crystal; theory; remark; result
CuAl2(101)/SrSn(001); r2SCAN+rVV10; -; "work of separation W_sep 1.51 J/m2; minimum interfacial distance 2.58 Å; CPD 1.25 eV"
Fm-3m CaF2(110) on Ia-3 La2O3(110); r2SCAN+rVV10; -; "work of separation W_sep 1.66 J/m2; minimum interfacial distance 2.25 Å; interface dipole Δ 0.719 eV"
bilayer of Au2S; r2SCAN+rVV10; this method failed a lab check: work of separation; ideal work of separation 0.360 J/m2
rhombohedral MoS2(0001)/AlInP2(112) [zincblende (110)]; r2SCAN+rVV10; -; "work of separation W_sep 0.263 J/m2; minimum interfacial distance 3.29 Å; interface dipole Δ 0.0681 eV"
Pmmn TaNi3(001) on P63/mmc Co(0001); r2SCAN+rVV10; -; "work of separation W_sep 4.66 J/m2; minimum interfacial distance 2.38 Å; CPD -0.09 eV"
t-HfO2(100)/SrF2(111), lattice match 2; r2SCAN+rVV10; -; "work of separation W_sep 1.29 J/m2; minimum interfacial distance 2.15 Å; interface dipole Δ 0.512 eV"
NiSi(111)/Mo2N(001); r2SCAN+rVV10; -; "work of separation W_sep 3.27 J/m2; minimum interfacial distance 1.94 Å; CPD 0.703 eV"
F-43m AlAs(110) on Fm-3m MgO(100); r2SCAN+rVV10; -; "work of separation W_sep 0.544 J/m2; minimum interfacial distance 1.88 Å; interface dipole Δ 2.63 eV"